RhGe on GaAs(100) / r²SCAN with HSE06 band edges (remark: this method failed a lab check: a barrier's change between two contacts on one III–V crystal; this method failed a lab check: a barrier's change between two nitrides or other such compounds on Si or Ge) / electron barrier: 0.73 eV / hole barrier: 0.50 eV
hexagonal LiO(11-20) covered by fcc Ag(111), fit 3 / r²SCAN+rVV10 with HSE06 band edges (remark: this method failed a lab check: a barrier's change between two metals on one substrate) / electron barrier: 1.51 eV / hole barrier: 2.85 eV
TiCu on F-terminated diamond(110) / r²SCAN with HSE06 band edges (remark: this method failed its lab check) / electron barrier: 2.04 eV / hole barrier: 3.25 eV
1L PtS<sub>2</sub> supported on Cu(111) / r²SCAN+rVV10 with HSE06 band edges (remark: this method failed a lab check: a barrier's change between two contacts, against spectra) / electron barrier: 1.01 eV / hole barrier: 1.64 eV
cubic SiC<sub>2</sub>N<sub>4</sub>(100) covered by fcc Au(100) / r²SCAN+rVV10 with HSE06 band edges (remark: this method failed a lab check: a barrier's change between two metals on one substrate) / electron barrier: 3.74 eV / hole barrier: 1.83 eV
F-43m NiMnSb(111) on P63/mmc BN(0001) / r²SCAN+rVV10 with HSE06 band edges (remark: this method failed a lab check: a barrier's change between two metals on one substrate) / electron barrier: 1.42 eV / hole barrier: 4.09 eV
P21/m MoTe2(001) on C2/m As2Te3(001) / r²SCAN+rVV10 with HSE06 band edges (remark: this method failed a lab check: a barrier's change between two metals on one substrate) / electron barrier: 0.54 eV / hole barrier: 0.12 eV
α-BiTaO<sub>4</sub>(010) covered by orthorhombic Co<sub>2</sub>Si(001) / r²SCAN+rVV10 with HSE06 band edges (remark: this method failed a lab check: a barrier's change between two metals on one substrate) / electron barrier: 1.73 eV / hole barrier: 2.48 eV
Pd<sub>2</sub>Si on ZnS(001) / r²SCAN with HSE06 band edges (remark: this method failed a lab check: a barrier's change between two contacts on one III–V crystal; this method failed a lab check: a barrier's change between two nitrides or other such compounds on Si or Ge) / electron barrier: 1.83 eV / hole barrier: 1.53 eV
NbN on diamond(111) / r²SCAN with HSE06 band edges (remark: this method failed its lab check) / electron barrier: 4.27 eV / hole barrier: 1.03 eV
scheelite-structured HfGeO<sub>4</sub>(001) with an Au(001) overlayer / r²SCAN+rVV10 with HSE06 band edges / electron barrier: 2.06 eV
Fm-3m Al(111) on I41/a CaWO4(101) / r²SCAN+rVV10 with HSE06 band edges (remark: this method failed a lab check: a barrier's change between two metals on one substrate) / electron barrier: 0.978 eV / hole barrier: 4.60 eV
tetragonal BAsO<sub>4</sub>(100) covered by α-MoGe<sub>2</sub>(100) / r²SCAN+rVV10 with HSE06 band edges (remark: this method failed a lab check: a barrier's change between two metals on one substrate) / electron barrier: 1.10 eV / hole barrier: 5.65 eV
cubic KCl(100) covered by tetragonal Hf<sub>2</sub>Si(001) / r²SCAN+rVV10 with HSE06 band edges (remark: this method failed a lab check: a barrier's change between two metals on one substrate) / electron barrier: 0.98 eV / hole barrier: 5.62 eV
tetragonal Ba<sub>2</sub>OTe(001) covered by hexagonal Zr(0001), fit 2 / r²SCAN+rVV10 with HSE06 band edges (remark: this method failed a lab check: a barrier's change between two metals on one substrate) / electron barrier: -0.0796 eV / hole barrier: 2.50 eV
orthorhombic Ag<sub>2</sub>GeS<sub>3</sub>(010) covered by WC-type MoP(0001) / r²SCAN+rVV10 with HSE06 band edges (remark: this method failed a lab check: a barrier's change between two metals on one substrate) / electron barrier: 0.67 eV / hole barrier: 0.95 eV
amorphous Ta<sub>0.8</sub>Mg<sub>0.2</sub>O<sub>2.2</sub>/GaN stack / r²SCAN with hybrid band edges (remark: a learned potential made the glass; this method failed a lab check: barrier for electrons) / electron barrier: 1.509 eV
1L ZrNCl supported on Ru(10-10) / r²SCAN+rVV10 with HSE06 band edges (remark: this method failed a lab check: a barrier's change between two contacts, against spectra) / electron barrier: 0.085 eV / hole barrier: 2.797 eV
β-BeO<sub>2</sub>H<sub>2</sub>(011) covered by tetragonal ZrH<sub>2</sub>(101) / r²SCAN+rVV10 with HSE06 band edges (remark: this method failed a lab check: a barrier's change between two metals on one substrate) / electron barrier: 2.00 eV / hole barrier: 5.60 eV
1L SnS<sub>2</sub> supported on Pd(111) / r²SCAN+rVV10 with HSE06 band edges (remark: this method failed a lab check: a barrier's change between two contacts, against spectra) / electron barrier: 0.395 eV / hole barrier: 2.07 eV
spinel MgSc<sub>2</sub>S<sub>4</sub>(110) covered by B2 ErMg(110) / r²SCAN+rVV10 with HSE06 band edges (remark: this method failed a lab check: a barrier's change between two metals on one substrate; 4f levels left out) / electron barrier: 0.183 eV / hole barrier: 2.43 eV
cubic Cs<sub>2</sub>GeF<sub>6</sub>(111) covered by hexagonal TiB<sub>2</sub>(0001), fit 3 / r²SCAN+rVV10 with HSE06 band edges (remark: this method failed a lab check: a barrier's change between two metals on one substrate) / electron barrier: 5.00 eV / hole barrier: 3.79 eV
V<sub>2</sub>C on Si(110) / r²SCAN with HSE06 band edges (remark: this method failed its lab check) / electron barrier: 0.51 eV / hole barrier: 0.61 eV
R32 Ni3Se2(10-11) on F-43m TiPtSn(110) / r²SCAN+rVV10 with HSE06 band edges (remark: this method failed a lab check: a barrier's change between two metals on one substrate) / electron barrier: 0.746 eV / hole barrier: 0.459 eV